Computed values

According to MACE-MPA-0+D3(BJ) (machine-learned potential), Zn2SbPI2 in Pm has a unit cell volume of 177.5 Å³, a number of formula units Z of 1 and a volume per atom of 29.59 Å³.
At the PBEsol level, NbZrInAl in #99 shows a unit cell volume of 75.01 Å³, a number of atoms in the cell of 4 and a volume per atom of 18.75 Å³.
At the PBEsol level, MnCu$_{2}$Ga in #225 shows a unit cell volume of 199.5 Å³, a number of formula units Z of 4 and a volume per atom of 12.47 Å³.
At the MACE-MPA-0 (machine-learned potential) level, CaSbO$_{4}$ in #2 shows a unit cell volume (Z = 2) of 177.0 Å³.
According to Stillinger-Weber (force field), Cd$_{3}$Hg$_{2}$S$_{4}$Se in #160 has a unit cell volume (hexagonal axes) of 765.2 Å³, a number of formula units Z of 3 and a volume per atom of 25.51 Å³.
At the LDA level, ZrAgCu in #187 shows a unit cell volume (Z = 1) of 47.46 Å³ and a volume per atom of 15.82 Å³.
At the WC level, Hg2O in Pn-3m shows a unit cell volume of 136.1 Å³, a number of atoms in the cell of 6 and a volume per atom of 22.68 Å³.
At the r2SCAN level, ScBe$_{4}$Al in #216 shows a unit cell volume of 277.4 Å³ and a number of formula units Z of 4.
According to r2SCAN, MgCaO$_{2}$ in #59 has a unit cell volume (Z = 2) of 92.87 Å³.
At the r2SCAN level, HfSiC$_{2}$ in #26 shows a unit cell volume (Z = 2) of 101.3 Å³ and a volume per atom of 12.67 Å³.
At the WC level, HgO in #221 shows a unit cell volume of 26.31 Å³ and a number of formula units Z of 1.
At the r2SCAN level, Fr$_{2}$HfH$_{6}$ in #164 shows a unit cell volume of 187.8 Å³, a number of formula units Z of 1 and a volume per atom of 20.86 Å³.
At the RPBE level, Sc$_{2}$CN in #166 shows a unit cell volume (hexagonal axes) of 149.9 Å³ and a number of atoms in the cell of 12.
At the PBEsol level, NbW4Mo in P3m1 shows a unit cell volume of 95.29 Å³ and a number of atoms in the cell of 6.
At the HSE06 level, ZnCd5S2Te4 in P3m1 shows a unit cell volume of 369.8 Å³ and a number of atoms in the cell of 12.
According to r²SCAN+rVV10, PtTe in #166 has a unit cell volume (hexagonal axes) of 275.0 Å³ and a number of formula units Z of 6.